Q: What does r²SCAN give for V4Mn3Ir (space group Pmmm)?
A: The interband part of Im ε(ω) at a photon energy of 3 eV is 19 and the interband part of Im ε(ω) at a photon energy of 5 eV is 11.

Q: What does r²SCAN + SOC give for n-type carriers in silver hexafluorogermanate (space group P21/c)?
A: The S at carrier concentration 1e+18 cm⁻³ and T = 900 K is -555 uV/K, the S at carrier concentration 1e+19 cm⁻³ and T = 900 K is -358 uV/K and the S at carrier concentration 1e+20 cm⁻³ and T = 900 K is -172 uV/K.

Task: estimate the r²SCAN result for InAu2Bi (space group Pm) (at 8 GPa).
Answer: calculated energy band gap 0.0 eV

Q: What does HSE06 give for ZrZn2Ga (space group Fm-3m)?
A: The lowest zone-center optical phonon frequency (negative if imaginary) is 119.1 1/cm.

Q: What does r²SCAN give for MnRhPtGa (space group Pmmm)?
A: The interband part of Im ε(ω) at a photon energy of 3 eV is 17 and the interband part of Im ε(ω) at a photon energy of 5 eV is 8.3.

Q: What does r²SCAN+rVV10 give for a film of hcp erbium (0001) on face-centered cubic platinum (111)?
A: The work of separation per unit area is 5.56 J m⁻², the shortest distance across the interface is 2.55 Å and the work function difference (Er minus Pt) is -2.59 eV.

Task: estimate the r²SCAN+U result for AgMnO2 (space group Cmcm).
Answer: first-order pressure coefficient of the electronic gap -24.7 meV/GPa, calculated volume deformation potential of the band gap a_V 2.74 eV, calculated slope of the minimum direct gap vs. ln(V/V_0) 2.93 eV, d ln M/d ln V 0.21 and hydrostatic bulk modulus 111 GPa

Q: What does r²SCAN give for Nb2PdCu (space group P4/mmm)?
A: The 4d-projected electron count per Nb site in the occupied bands is 4.3, the Nb 4d-band center vs. E_F (occupied states) is -2.27 eV, the 4d-projected electron count per Pd site in the occupied bands is 9.2, the Pd 4d-band center vs. E_F (occupied states) is -3.93 eV, the 3d-projected electron count per Cu site in the occupied bands is 9.6 and the Cu 3d-band center vs. E_F (occupied states) is -3.32 eV.